Calculated properties

Within DFT (r2SCAN), La₄Mg (space group I4/m) is found to have a magnetic moment per formula unit of 0.00 μB. Br₃ClNp (space group Pmma) was studied in r²SCAN+rVV10, where its total spin moment per formula unit equals 0.00 μB. MgAlCrS4 (space group Pnma) was studied in r²SCAN+rVV10 (remark: the magnetic order is undecided), where its net moment per formula unit equals 3.00 μB. B2 CuSc was studied in DFT (r2SCAN), where its magnetic moment per formula unit equals 0.00 μB. CsAg2Te2 (space group P4/nmm) was studied in DFT (r2SCAN), where its total spin moment per formula unit equals 0.00 μB. Within AM05, Fe₃N (triiron nitride) (space group P6₃22) is found to have a magnetic moment per formula unit of 6.18 μB. GdHS (space group P4/nmm) was studied in DFT (PBEsol) (remark: another spin order may be lower), where its magnetic moment per formula unit equals 7.00 μB. Within PBE+U, Ga₆Gd₃LuMn₂ (space group C2/m) is found to have a net moment of 0.01 μB per formula unit. Within r²SCAN+SOC, Mn₂SeTe (space group P3m1) (remark: not the ground state) is found to have a total spin moment per formula unit of 10.00 μB. Within hybrid DFT (HSE06), Bi₂WO₆ (bismuth tungsten oxide) (space group P2/c) is found to have a total spin moment per formula unit of 0.00 μB. Within DFT (r2SCAN), B₂CoW₂ (space group Immm) is found to have a magnetic moment of 0.00 μB per formula unit. Within DFT (r2SCAN), IrO₄Ti (space group Cmmm) is found to have a total spin moment per formula unit of 0.00 μB. Pd₃P₂S₈ (palladium thiophosphate) (space group P3̄m1) was studied in HSE06+D3, where its total magnetic moment per formula unit equals 0.00 μB. I₂Li₂Ni₃O₁₂ (space group R3̄) was studied in DFT (r2SCAN), where its net moment equals 0.00 μB/formula unit. Within r²SCAN+rVV10, Cl₂CsRb (space group Pmma) is found to have a total spin moment of 0.00 μB per formula unit. Rb2ReS4 (space group Pnma) was studied in r²SCAN+rVV10, where its total spin moment equals 1.00 μB per formula unit. Al₃Na (space group R3̄m) was studied in DFT (r2SCAN), where its magnetic moment equals 0.00 μB per formula unit. Cu₂Te₂Tl (space group I4/mmm) was studied in DFT (r2SCAN), where its net moment equals 0.00 μB per formula unit. Within DFT (r2SCAN), BaO₃Pd (space group Pm3̄m) (remark: the magnetic order is undecided) is found to have a total spin moment of 0.55 μB per formula unit. Ba₂GeO₆Re (space group P3̄m1) was studied in DFT (PBEsol) (remark: another spin order may be lower), where its net moment equals 2.67 μB per formula unit. γ-SeO2 (space group Pmc21) was studied in r²SCAN+rVV10, where its net magnetic moment equals 0.00 μB/formula unit. CaSnNbN3 (space group Cc) was studied in DFT (r2SCAN), where its magnetic moment equals 0.00 μB/formula unit. Within DFT (r2SCAN), PtW₃ (space group P6₃/mmc) is found to have a net moment of 0.00 μB/formula unit. YNi3Si2 (space group P6/mmm) was studied in DFT (PBE), where its net magnetic moment equals 0.00 μB/formula unit. Within r²SCAN+rVV10, SbSn₂Te (space group P4/nmm) is found to have a total spin moment of 0.00 μB/formula unit. Mg₂NiP₂ (space group P3) was studied in r²SCAN+rVV10, where its magnetic moment equals 0.00 μB/formula unit. Within DFT (r2SCAN), AlO₆Y₃ (space group Cmc2₁) is found to have a magnetic moment per formula unit of 0.00 μB. PtSi (platinum monosilicide) (space group I4/mmm) was studied in DFT (r2SCAN), where its total magnetic moment equals 0.00 μB/formula unit. CoO₆Sr₂Ta (space group Fm3̄m) was studied in DFT (r2SCAN), where its total magnetic moment per formula unit equals 0.00 μB. Within revPBE, Fe₅Ni₂Pt₃ (space group P4/mmm) (remark: another spin order may be lower) is found to have a total magnetic moment of 16.49 μB/formula unit. As₂CaOs₂ (space group I4/mmm) was studied in DFT (r2SCAN), where its net magnetic moment equals 0.00 μB per formula unit. Within r²SCAN+rVV10, monoclinic zinc diarsenide is found to have a magnetic moment of 0.00 μB/formula unit.